compound; space group; theory; result
platinum cobalt nickel silicide (PtCoNi2Si4); Pm, #6; DFT-PBEsol; "unit-cell volume (8 atoms) 100.0 Å³; volume per atom 12.50 Å³"
HfSe2I2; P-1, #2; rev-vdW-DF2; volume of the conventional unit cell (Z = 2) 315.2 Å³
CaThIr; F-43m; r2SCAN+rVV10; unit-cell volume (Z = 4) 323.8 Å³
ScInSe3; I4mm; r2SCAN+rVV10; "cell volume (Z = 2) 251.1 Å³; volume per atom 25.11 Å³"
HfReS2Se2; P-6m2; PBE+D3(BJ); "unit cell volume 123.4 Å³; number of formula units Z 1"
tungsten molybdenum sulfide (WMoS4); Amm2, #38; HSE06+D3(BJ); unit-cell volume (12 atoms) 203.6 Å³
Ta2MoOs intermetallic; Fm-3m, #225; DFT (r2SCAN); "unit-cell volume (16 atoms) 259.4 Å³; volume per atom 16.21 Å³"
lithium chromium selenide (LiCrSe2); Pnma, #62; DFT (r2SCAN); cell volume V (Z = 4) 289.3 Å³